| Compound | Space group | Method | Result |
|---|---|---|---|
| RbKMgH4 | I4mm | r²SCAN+rVV10 | unit cell volume (Z = 2) 227.1 Å³; volume per atom 16.22 Å³ |
| Zr5SiN8 | R-3m | HSE06 | conventional cell volume (hexagonal axes) 528.9 Å³; number of atoms in the cell 42 |
| CoIr3Pt4Si4 | I-42m, #121 | PBEsol | unit-cell volume (Z = 2) 339.8 Å³ |
| Ga3AlP2As2 | I212121 | GFN1-xTB (tight binding) | volume of the conventional unit cell (32 atoms) 726.7 Å³; volume per atom 22.71 Å³ |